Computed values

According to r2SCAN + spin-orbit coupling, LiBaVCl₆ (P312) has a spin magnetisation of 0.10 T.

At the r2SCAN meta-GGA level, Ni5ZnAl6 (Cmmm) shows a reflectance (450 nm) of 55 %, a reflectance (550 nm) of 53 %, a reflectance (633 nm) of 47 % and a reflectance (650 nm) of 46 %.

According to r2SCAN meta-GGA, Cu₃AuSn₆ (R-3m) (-2% strain applied along the [0001] axis) has a density of states within about 0.2 eV of the Fermi level of 0.377 states/eV per atom, an energy relative to the unstrained cell of 2.330 meV/atom and a uniaxial stress, positive in tension of -1.679 GPa.

According to r2SCAN+D3(BJ), Na₂PdH₆ (Fm-3m) (ε = +3% along [001], all other strain components zero) has an energy relative to the unstrained cell of 1.349 meV/atom and a uniaxial stress, positive in tension of 1.382 GPa.

According to HSE06 + spin-orbit coupling, holes in LiIn(IO3)4 (P-1) has a Seebeck coefficient at 300 K (doping 1e+18 per cm³) of 665 μV/K, a Seebeck coefficient at 300 K (doping 1e+19 per cm³) of 467 μV/K, a Seebeck coefficient at 300 K (doping 1e+20 per cm³) of 272 μV/K and a Seebeck coefficient at 300 K (doping 1e+21 per cm³) of 99 μV/K.

At the r2SCAN+rVV10 level, ordered AgI₀.₈Cl₀.₂ (R3m) shows a mean Bader basin volume (Ag) of 25.1 Å³, a mean Bader basin volume (I) of 42.9 Å³ and a mean Bader basin volume (Cl) of 29.8 Å³.

At the r2SCAN meta-GGA level, Zr₈NiCu₃ (P4/mmm) shows a nearest neighbours (Zr–Ni) of 2.79 Å and a nearest neighbours (Zr–Cu) of 2.85 Å.

At the r2SCAN+DMFT at 600 K with a fixed double counting, paramagnetic level, Ni₂Pt₃ (P-3m1) (double counting: fixed, bands: r2scan, kelvin: 600) shows a paramagnet's gap by DMFT of 0.0 eV, a paramagnet's largest lasting local moment along one axis by DMFT of 0.47 μB and a largest instantaneous local moment along one axis by DMFT of 1.04 μB.

According to r2SCAN+rVV10, WSSe on phosphorene has a binding energy of 18.8 meV/Å², a spacing of 3.52 Å and an interface dipole of -0.0851 eV.

According to HSE06 hybrid DFT, CuTaF6 (R-3) has an electronic permittivity of 2.66, a refractive index of 1.63, a birefringence of 0.042, a reflectance below the gap of 0.058 and an electronic polarisability of 9.52 Å³ per formula unit.

At the r2SCAN meta-GGA level, Zn₂GeS₄ (I-42m) shows a depth of the self-trapped hole's level of 0.64 eV and a hole self-trapping energy of 0.07 eV.

According to HSE06+D3(BJ), NbS₂ (R3m) has a volume of 17.7 Å³/atom.